formula  symmetry  functional  remark  result
Al3GaN2As2  Cmm2  HSE06  -  volume of the unit cell 253.2 Å³; number of formula units Z 2; volume per atom 15.83 Å³
monoclinic Ag2AlBiO4  #10  optB86b-vdW  -  unit cell volume (Z = 1) 114.8 Å³
rhombohedral InBPSb  #160  MACE-MPA-0 (machine-learned potential)  -  unit cell volume (hexagonal axes) 543.7 Å³; number of atoms in the cell 24
Th3P4-type La3S4  -  PBE  -  volume of the unit cell 668.6 Å³; number of atoms in the cell 28
monoclinic InAl2GaP2Sb2  #6  r²SCAN  -  cell volume 207.0 Å³; number of formula units Z 1; volume per atom 25.88 Å³
Cs3Au2I  Immm  LDA  -  unit cell volume 540.1 Å³; number of atoms in the cell 12
trigonal AgBe3AlS5  #157  r²SCAN  -  cell volume 484.5 Å³; number of atoms in the cell 30
Ni2RuCuAl2  P-4m2  PBEsol  -  unit cell volume (6 atoms) 88.56 Å³; volume per atom 14.76 Å³
cubic MgLi2In  #225  r²SCAN  -  volume of the conventional unit cell 298.2 Å³; number of atoms in the cell 16; volume per atom 18.64 Å³
tetragonal Li4TeO5  #87  PBEsol  -  unit-cell volume 184.4 Å³; number of atoms in the cell 20
tetragonal Ti3Ru2Au  #123  r²SCAN  -  unit-cell volume (Z = 1) 91.92 Å³
tetragonal SnBr4 (tin(IV) bromide)  #121  rev-vdW-DF2  -  volume of the conventional unit cell 359.4 Å³; number of formula units Z 2; volume per atom 35.94 Å³
rhombohedral ScLaBiAlO6  #146  PBE  -  unit cell volume (hexagonal axes, 30 atoms) 407.3 Å³
cubic Ta3Ru  #223  r²SCAN  -  cell volume V 135.4 Å³; number of formula units Z 2
monoclinic Y2Ir6Al  #12  MACE-MPA-0 (machine-learned potential)  -  cell volume 320.2 Å³; number of atoms in the cell 18
B2 TiRh  #221  SCAN  -  unit cell volume (Z = 1) 29.31 Å³
Ag4SiCSe6  Pm  PBEsol  -  unit cell volume (12 atoms) 273.8 Å³
rhombohedral SnNb(PO4)3  #161  r²SCAN  -  volume of the unit cell (hexagonal axes, 102 atoms) 1465 Å³
monoclinic V2CdBr6  #12  r²SCAN+D3(BJ)-ATM  not the ground state  conventional cell volume 486.7 Å³; number of atoms in the cell 18; volume per atom 27.04 Å³
tetragonal CdAs2 (cadmium diarsenide)  #98  optB86b-vdW  -  volume of the unit cell 302.6 Å³; number of atoms in the cell 12; volume per atom 25.22 Å³
rhombohedral Y2RuCo3  #166  MS2  doubtful  unit cell volume (hexagonal axes) 287.4 Å³; number of atoms in the cell 18; volume per atom 15.97 Å³
trigonal ordered Si0.75Ge0.25  #156  PBE  -  unit cell volume 85.04 Å³; number of atoms in the cell 4
orthorhombic MnFePt14  #38  r²SCAN  -  conventional cell volume (Z = 2) 483.5 Å³; volume per atom 15.11 Å³
hexagonal In2Ga4O9  #193  r²SCAN  -  volume of the unit cell 330.6 Å³; number of formula units Z 2